| Formula | Symmetry | Case | Method | Magnetization M [μB per atom] |
|---|---|---|---|---|
| Sn₂CdI₆ | R3̄ | - | r²SCAN+rVV10 | 0.00 |
| AuEu | Cmcm | - | optPBE-vdW | 3.57 |
| CuZnBr4 | I-4 | - | r²SCAN+rVV10 | 0.17 |
| Cu₃Ba | R3m | - | r2SCAN meta-GGA | 0.00 |
| CuIrCa | Imma | - | r2SCAN meta-GGA | 0.10 |
| BiTlO₂ | Pbcm | - | r2SCAN meta-GGA | 0.00 |
| Pt₂GdCa | P4/mmm | - | r2SCAN meta-GGA | 0.00 |
| Ir₄Rh₃Co₂ | C2/m | - | r2SCAN meta-GGA | 0.00 |
| Y₄GeN₃ | P6₃/mmc | - | r2SCAN meta-GGA | 0.00 |
| AlIrCoTi | Pmmm | - | r2SCAN meta-GGA | 0.25 |
| NbSc₂Ge₂ | P4/mbm | - | r2SCAN meta-GGA | 0.00 |
| Rh₃Mn₂Sb | P3̄m1 | +3% (0001) biaxial strain, out-of-plane dimension fixed | GGA-PBEsol | 1.59 |